Computed values

Crystal; Symmetry; Theory; Unit cell volume [Å³]; Number of atoms in the cell
hexagonal BGdNi₄; P6/mmm; DFT (r2SCAN); 147.2; 12